First-principles data

| formula | symmetry | theory | result |
|---|---|---|---|
| orthorhombic tungstic oxide | #60 | DFT (r2SCAN) | unit cell volume 430.5 Å³; number of formula units Z 8; volume per atom 13.45 Å³ |
| CsLu2CAs | #99 | PET-OMat-S (machine-learned potential) | unit cell volume 163.8 Å³; number of atoms in the cell 5 |
| barium strontium calcium sulfide Ba3SrCa2S6 | #8 | vdW-DF | unit cell volume 725.1 Å³; number of atoms in the cell 24 |
| Ti2V4Pd3 | Fmm2 | DFT (r2SCAN) | conventional cell volume (36 atoms) 524.9 Å³ |